With r²SCAN, we obtain for CaSn(CO3)2 [P21/c, No. 14] a calculated density of 3.66 g cm⁻³ and an E_coh per atom of 5.66 eV/atom. Calculations on C7H8Cl2O4 [C2, No. 5] with r²SCAN+rVV10 yield a calculated density of 1.64 g cm⁻³. Calculations on melt-quenched amorphous Te39Ge38As23 with r²SCAN+rVV10 (remark: a learned potential made the glass) yield a mass density (ρ) of 5.33 g cm⁻³. Calculations on melt-quenched amorphous ZrO2-doped SiO2 (12 mol% ZrO2) with r²SCAN+rVV10 (remark: a learned potential made the glass) yield a mass density (ρ) of 2.44 g cm⁻³. With r²SCAN, we obtain for Ti2NbAuN [P4/mmm] a calculated density of 9.19 g cm⁻³. With r²SCAN, we obtain for La3NiZn3 [Imm2] a calculated density of 6.52 g cm⁻³. Calculations on Cs4AgCu(HF2)F7 [Pmmm, No. 47] with r²SCAN+U+rVV10 yield a calculated density of 4.63 g cm⁻³ and an energy relative to competing phases of 47 meV atom⁻¹. With r²SCAN, we obtain for Ti4Al [Imma, No. 74] a calculated density of 4.30 g cm⁻³, an energy relative to competing phases of 47 meV atom⁻¹, an E_coh per atom of 4.65 eV/atom and a total density of states (TDOS) at EF of 0.63 per eV per atom. Calculations on Y5MgIn3 [P63/mcm, No. 193] with r²SCAN yield a calculated density of 5.44 g cm⁻³, an energy relative to competing phases of 10 meV atom⁻¹, an E_coh per atom of 3.79 eV/atom and a total density of states (TDOS) at EF of 0.56 per eV per atom. Calculations on Cs2K2SSe [R3m] with r²SCAN yield a calculated density of 2.966 g cm⁻³, a mean nearest-neighbor separation of 3.414 Å, a mean separation ⟨d⟩ between cesium and its 4 closest neighbors of 3.459 Å and a mean separation ⟨d⟩ between potassium and its 4 closest neighbors of 3.459 Å. With r²SCAN, we obtain for Sc3WN5 [R-3m, No. 166] a calculated density of 5.96 g cm⁻³ and an E_coh per atom of 6.47 eV/atom. Calculations on Ba3ScRhBi4 [P212121, No. 19] with r²SCAN yield a calculated density of 7.20 g cm⁻³, an energy relative to competing phases of 195 meV atom⁻¹, an E_coh per atom of 3.55 eV/atom and a total density of states (TDOS) at EF of 0.40 per eV per atom.